First-principles data

Formula  Symmetry  Method  Remark  Result
MgCuNiF6  P-31c  PBE+U  another spin order may be lower  net magnetic moment 3.00 μB/formula unit
tetragonal Re$_{4}$Fe$_{2}$PtNi$_{3}$  P4mm  r2SCAN  another spin order may be lower  magnetic moment 5.08 μB/formula unit
Sr₂HfRuO₆  C2/m, no. 12  HSE06  another spin order may be lower  magnetic moment 2.0 μB per formula unit
rhombohedral FePt$_{3}$Ni$_{3}$  R3m  r2SCAN  another spin order may be lower  total magnetic moment 6.16 μB per formula unit
orthorhombic Ra$_{2}$Sn  Pnma  HSE06  -  total magnetic moment 0.00 μB/formula unit
HgCdSe2  P212121  r²SCAN+rVV10  -  net moment 0.00 μB/formula unit
tetragonal Ni$_{2}$AlSi  P4/mmm  r2SCAN  -  net magnetisation 0.00 μB per formula unit
cubic La$_{6}$TlIn  Fm$\bar{3}$m  r²SCAN+rVV10  -  magnetic moment per formula unit 1.82 μB
orthorhombic YIrSe$_{3}$  Cmcm  r2SCAN  -  net magnetic moment 0.00 μB per formula unit
tetragonal LaRuBH  P4/nmm  r2SCAN  -  magnetic moment per formula unit 0.00 μB
Ce6BiS12  R-3  r²SCAN+rVV10  -  total magnetic moment per formula unit 3.00 μB
rhombohedral LaScPd$_{2}$Bi$_{2}$  R3m  r2SCAN  -  total magnetic moment 0.00 μB/formula unit
trigonal TaReSSe$_{3}$  P3m1  PBEsol  -  net moment 0.10 μB/formula unit
orthorhombic CdSiAsP  I2$_{1}$2$_{1}$2$_{1}$  r²SCAN+rVV10  -  net magnetic moment 0.00 μB/formula unit
orthorhombic RbNiO$_{2}$  Cmcm  r2SCAN  the magnetic order is undecided  total magnetic moment per formula unit 0.00 μB
orthorhombic Rh$_{2}$Ni$_{3}$  Immm  r²SCAN+rVV10  -  total magnetic moment per formula unit 4.52 Bohr magnetons